Computed values

Compound & Space group & Method & Energy above the convex hull [meV/atom] & Atomisation energy per atom [eV per atom] & Density ρ [g/cm3] \\
\hline
tetragonal C$_{12}$H$_{16}$AgBF$_{4}$N$_{4}$O$_{2}$ & #81 & r2SCAN+rVV10 & 291 & 4.67 & 1.82 \\